rhombohedral TaAsS<sub>2</sub> (No. 166)
functional: r2SCAN+rVV10
remark: the magnetic order is undecided
magnetic moment: 0.62 μB per formula unit